Simulation summary

formula, symmetry, system, functional, remark, result, expt.
Ti5Al2C3 MAX phase, -, calculated at 300 K, r²SCAN, "metallic, and in good metals electrons carry most of the heat; the lattice part leaves out scattering by electrons, so may be too high", Wiedemann–Franz electronic thermal conductivity at room temperature 46 W/m·K; lattice thermal conductivity κL 28 W/m·K; isotope-pure lattice thermal conductivity (LTC) 31 W/m·K; lattice thermal conductivity at a crystallite size of 100 nm 18 W/m·K; thermal diffusivity α (lattice only) 12 mm²/s; heat capacity at constant volume (Cv) 2.39 MJ/(m³ K); mode-heat-capacity-weighted average anharmonic linewidth as a percentage of frequency 0.42, -
SrNiCuSi, P63mc, -, r²SCAN, "metallic, and in good metals electrons carry most of the heat", Wiedemann–Franz electronic thermal conductivity at room temperature 62 W/m·K; B/G 2.07; longitudinal sound velocity vL 4.98 km s⁻¹; transverse elastic wave velocity vt 2.70 km s⁻¹; vm 3.01 km s⁻¹; θ_Debye 337 K; minimum lattice thermal conductivity 0.81 W/m·K, -
Pd7In, Fm-3m, -, r²SCAN, "metallic, and in good metals electrons carry most of the heat", Wiedemann–Franz electronic thermal conductivity at room temperature 46 W/m·K; B/G 3.86; longitudinal sound velocity vL 4.49 km s⁻¹; transverse elastic wave velocity vt 1.97 km s⁻¹; vm 2.23 km s⁻¹; θ_Debye 266 K; minimum lattice thermal conductivity 0.76 W/m·K, -
Ti2GaN MAX phase, -, -, r²SCAN, "metallic, and in good metals electrons carry most of the heat", Wiedemann–Franz electronic thermal conductivity at room temperature 33 W/m·K; B/G 1.43; longitudinal sound velocity vL 7.58 km s⁻¹; transverse elastic wave velocity vt 4.56 km s⁻¹; vm 5.05 km s⁻¹; θ_Debye 641 K; minimum lattice thermal conductivity 1.7 W/m·K, -
Ti3VC2As2, P3m1, -, r²SCAN, "metallic, and in good metals electrons carry most of the heat", Wiedemann–Franz electronic thermal conductivity at room temperature 11 W/m·K; B/G 2.18; longitudinal sound velocity vL 7.16 km s⁻¹; transverse elastic wave velocity vt 3.82 km s⁻¹; vm 4.27 km s⁻¹; θ_Debye 542 K; minimum lattice thermal conductivity 1.5 W/m·K, -
Ti2AsN, R3m, -, r²SCAN, "metallic, and in good metals electrons carry most of the heat", Wiedemann–Franz electronic thermal conductivity at room temperature 31 W/m·K; B/G 1.49; longitudinal sound velocity vL 7.78 km s⁻¹; transverse elastic wave velocity vt 4.63 km s⁻¹; vm 5.12 km s⁻¹; θ_Debye 652 K; minimum lattice thermal conductivity 1.7 W/m·K, -
Ni-Pt compound Ni2Pt, Cmcm, -, r²SCAN, "metallic, and in good metals electrons carry most of the heat", "κe at room temperature (Wiedemann–Franz, PBEsol) 170 W/m·K; B/G 2.48; longitudinal sound velocity vL 5.00 km s⁻¹; transverse elastic wave velocity vt 2.56 km s⁻¹; vm 2.87 km s⁻¹; θ_Debye 370 K; minimum lattice thermal conductivity 1.1 W/m·K", -
vanadium aluminum carbide V3AlC2, P63/mmc, -, r²SCAN, "metallic, and in good metals electrons carry most of the heat", Wiedemann–Franz electronic thermal conductivity at room temperature 31 W/m·K; B/G 1.29; longitudinal sound velocity vL 9.08 km s⁻¹; transverse elastic wave velocity vt 5.60 km s⁻¹; vm 6.18 km s⁻¹; θ_Debye 831 K; minimum lattice thermal conductivity 2.3 W/m·K, -
tantalum boride Ta3B4, Immm, calculated at 300 K, r²SCAN, "metallic, and in good metals electrons carry most of the heat; the lattice part leaves out scattering by electrons, so may be too high", Wiedemann–Franz electronic thermal conductivity at room temperature 76 W/m·K; phonon thermal conductivity along the a axis 71 W/m·K; b-axis lattice thermal conductivity 56 W/m·K; c-axis lattice thermal conductivity 45 W/m·K, -
scandium rhodium silicide ScRh2Si2, I4/mmm, -, r²SCAN, "metallic, and in good metals electrons carry most of the heat", Wiedemann–Franz electronic thermal conductivity at room temperature 41 W/m·K; B/G 2.00; longitudinal sound velocity vL 6.67 km s⁻¹; transverse elastic wave velocity vt 3.65 km s⁻¹; vm 4.07 km s⁻¹; θ_Debye 488 K; minimum lattice thermal conductivity 1.3 W/m·K, -
rhombohedral phosphorus, -, -, r2SCAN+rVV10, "metallic, and in good metals electrons carry most of the heat", electronic thermal conductivity at room temperature from the Wiedemann–Franz law (r2SCAN) 19 W/m·K; B/G 0.98; longitudinal sound velocity vL 7.01 km s⁻¹; transverse elastic wave velocity vt 4.61 km s⁻¹; vm 5.05 km s⁻¹; θ_Debye 599 K; minimum lattice thermal conductivity 1.4 W/m·K, P (red): Debye temperature = 325 K (0 K)
Y-Mg-Cu-Ga compound YMgCu2Ga2, P-3m1, -, r²SCAN, "metallic, and in good metals electrons carry most of the heat", Wiedemann–Franz electronic thermal conductivity at room temperature 44 W/m·K; B/G 1.72; longitudinal sound velocity vL 5.11 km s⁻¹; transverse elastic wave velocity vt 2.92 km s⁻¹; vm 3.25 km s⁻¹; θ_Debye 374 K; minimum lattice thermal conductivity 0.91 W/m·K, -